First-principles data

According to vdW-DF, BaTiRhP2 (space group F222) has a cell volume (Z = 4) of 438.8 Å³.
At the DFT (LDA) level, CdCu4O5 (space group I-4m2) shows a cell volume of 234.2 Å³ and a number of formula units Z of 2.
According to r2SCAN+rVV10, SrPb5Br12 (space group C2/m) has a cell volume (Z = 2) of 1272 Å³.
At the optB86b-vdW level, LaMgAg2In2 (space group P-3m1) shows a cell volume of 140.4 Å³ and a number of formula units Z of 1.
At the r2SCAN+rVV10 level, LiRuBr4 (space group I-4) shows a cell volume of 359.3 Å³, a number of atoms in the cell of 12 and a volume per atom of 29.94 Å³.
At the r2SCAN+rVV10 level, AuScF6 (space group P-1) shows a cell volume (16 atoms) of 294.7 Å³ and a volume per atom of 18.42 Å³.
According to DFT (r2SCAN), Ti4Au4N3 (space group P-6m2) has a cell volume (Z = 2) of 288.6 Å³.
At the PET-OMat-S (machine-learned potential) level, SrPdAu4 (space group Amm2) shows a cell volume (Z = 2) of 254.6 Å³.
At the DFT-PBE level, C15 HfV2 (space group Fd-3m) shows a cell volume (Z = 8) of 391.9 Å³ and a volume per atom of 16.33 Å³.
At the DFT (r2SCAN) level, Ag5Zn5Ga2 (space group C2/m) shows a cell volume of 377.3 Å³ and a number of atoms in the cell of 24.
At the hybrid DFT (HSE06) level, Nd2Ti2O5Se2 (space group I4/mmm) shows a cell volume (Z = 2) of 361.0 Å³.
At the DFT-PBEsol level, TlHBr (space group Immm) (remark: doubtful) shows a cell volume (Z = 4) of 353.2 Å³ and a volume per atom of 29.44 Å³.
At the MACE-MPA-0 (machine-learned potential) level, Ir8CuAg (space group P4/m) shows a cell volume of 143.2 Å³, a number of atoms in the cell of 10 and a volume per atom of 14.32 Å³.
According to AM05, MgBaSi (space group P4/nmm) has a cell volume of 172.4 Å³ and a number of formula units Z of 2.
At the DFT (r2SCAN) level, RbAuCl4 (space group P21/c) shows a cell volume of 729.0 Å³, a number of formula units Z of 4 and a volume per atom of 30.38 Å³.
According to BLYP, diopside (CaMgSi2O6) (space group C2/c) has a cell volume (40 atoms) of 467.6 Å³.
According to r2SCAN+rVV10, Ge28Sb3 (space group R3m) has a cell volume (hexagonal axes) of 2194 Å³ and a number of formula units Z of 3.
According to DFT (r2SCAN), LaSc(BO3)2 (space group P2_1/m) has a cell volume (20 atoms) of 218.4 Å³.
According to optB88-vdW, Ba4H4At3I (space group I4mm) has a cell volume (24 atoms) of 741.1 Å³.
According to DFT-PBEsol, Ti2InN (space group P6_3/mmc) has a cell volume of 112.1 Å³ and a number of atoms in the cell of 8.
At the DFT (r2SCAN) level, rock-salt CsF (space group Fm-3m) shows a cell volume of 217.6 Å³ and a number of formula units Z of 4.
According to DFT (r2SCAN), BaSr3Pt5 (space group Cmc21) has a cell volume of 924.1 Å³, a number of formula units Z of 4 and a volume per atom of 25.67 Å³.
At the hybrid DFT (HSE06) level, CaCdOS (space group P6_3mc) shows a cell volume of 158.0 Å³ and a number of atoms in the cell of 8.
At the DFT-PBEsol level, SnGe2Si11C2 (space group Cm) shows a cell volume of 582.7 Å³ and a number of formula units Z of 2.